Calculated properties

## K2CrCl4 (potassium tetrachlorochromate(II)) (P21/c)
r²SCAN+rVV10 results
unit cell volume: 373.8 Å³
number of formula units Z: 2

## Nd8YCr7O24 (P-1)
r²SCAN+U results
cell volume (40 atoms): 480.0 Å³

## Nb (Im-3m)
PBEsol results
conventional cell volume (2 atoms): 34.92 Å³
volume per atom: 17.46 Å³

## Hf4N3 (C2/m)
r²SCAN+D3(BJ)-ATM results
volume of the unit cell: 183.8 Å³
number of atoms in the cell: 14
volume per atom: 13.13 Å³

## K2AlH5 (P4/mmm)
r2SCAN results
unit cell volume: 123.2 Å³
number of formula units Z: 1

## Zr5Sn4 (P63/mcm)
r2SCAN results
volume of the unit cell: 402.3 Å³
number of atoms in the cell: 18

## RbYTe2 (P63/mmc)
r2SCAN results
unit cell volume: 300.8 Å³
number of formula units Z: 2
volume per atom: 37.60 Å³

## CuPt-ordered Ga2PAs (R3m)
GFN1-xTB (tight binding) results
unit cell volume (hexagonal axes, 12 atoms): 278.1 Å³
volume per atom: 23.17 Å³